Calculated properties

r2SCAN + spin-orbit coupling gives SrSnOTe (Pnma) a Seebeck coefficient S (undoped, DOS scattering, 600 K) of 644 uV/K and a Seebeck coefficient S (undoped, DOS scattering, 900 K) of 474 uV/K. r2SCAN + spin-orbit coupling gives orthorhombic YMoB4 (Pbam, #55) (remark: The undoped crystal's own electrons and holes change the coefficient by 10 μV/K or more up to 10¹⁸ per cm³ at 300 K, up to 10¹⁹ at 600 K and up to 10²⁰ at 900 K, and the second set's often at heavier doping and lower temperature too. Those values, of which some even have their sign reversed, hang on the gap, and on giving electrons and holes the same relaxation time. r2SCAN usually makes a gap too narrow. HSE06 gives these bands a gap of 0.54 eV) a Seebeck coefficient S (undoped, DOS scattering, 300 K) of 139 uV/K, a Seebeck coefficient S (undoped, DOS scattering, 600 K) of 138 uV/K and a Seebeck coefficient S (undoped, DOS scattering, 900 K) of 105 uV/K. HSE06 + spin-orbit coupling predicts that tetragonal Mg2SnSiAs4 (I-4, #82) has a Seebeck coefficient S (undoped, DOS scattering, 900 K) of -922 uV/K. r2SCAN + spin-orbit coupling gives rhombohedral K4ZnAs2 (R-3m, #166) (remark: The undoped crystal's own electrons and holes change the coefficient by 10 μV/K or more up to 10¹⁸ per cm³ at 900 K, and the second set's often at heavier doping and lower temperature too. Those values hang on the gap, and on giving electrons and holes the same relaxation time. r2SCAN usually makes a gap too narrow. HSE06 gives these bands a gap of 1.41 eV) a Seebeck coefficient S (undoped, DOS scattering, 900 K) of -590 uV/K. r2SCAN + spin-orbit coupling gives Bi2Te2S (P21/m) (remark: The undoped crystal's own electrons and holes change the coefficient by 10 μV/K or more up to 10¹⁹ per cm³ at 300 K, up to 10²⁰ at 600 K and up to 10²¹ at 900 K, and the second set's often at heavier doping and lower temperature too. Those values, of which some even have their sign reversed, hang on the gap, and on giving electrons and holes the same relaxation time. r2SCAN usually makes a gap too narrow. HSE06 gives these bands a gap of 0.18 eV) a Seebeck coefficient S (undoped, DOS scattering, 300 K) of -197 uV/K, a Seebeck coefficient S (undoped, DOS scattering, 600 K) of -125 uV/K and a Seebeck coefficient S (undoped, DOS scattering, 900 K) of -116 uV/K. HSE06 + spin-orbit coupling gives Bi8Te9 (R-3m) a Seebeck coefficient S (undoped, DOS scattering, 600 K) of -44 uV/K and a Seebeck coefficient S (undoped, DOS scattering, 900 K) of -50 uV/K. r2SCAN + spin-orbit coupling predicts that hexagonal Sr2Zn2Sb2O (P63/mmc, #194) (remark: The undoped crystal's own electrons and holes change the coefficient by 10 μV/K or more up to 10¹⁸ per cm³ at 900 K, and the second set's often at heavier doping and lower temperature too. Those values hang on the gap, and on giving electrons and holes the same relaxation time. r2SCAN usually makes a gap too narrow. HSE06 gives these bands a gap of 0.94 eV) has a Seebeck coefficient S (undoped, DOS scattering, 600 K) of 476 uV/K and a Seebeck coefficient S (undoped, DOS scattering, 900 K) of 286 uV/K. r2SCAN + spin-orbit coupling predicts that HfZrTiNi3PdAs4 (Pm) (remark: The undoped crystal's own electrons and holes change the coefficient by 10 μV/K or more up to 10²⁰ per cm³ at 300 K, up to 10²¹ at 600 K and up to 10²¹ at 900 K, and the second set's often at heavier doping and lower temperature too. Those values, of which some even have their sign reversed, hang on the overlap, and on giving electrons and holes the same relaxation time. r2SCAN can close a real gap. HSE06 gives these bands no gap) has a Seebeck coefficient S (undoped, DOS scattering, 300 K) of 17 uV/K, a Seebeck coefficient S (undoped, DOS scattering, 600 K) of 26 uV/K and a Seebeck coefficient S (undoped, DOS scattering, 900 K) of 29 uV/K.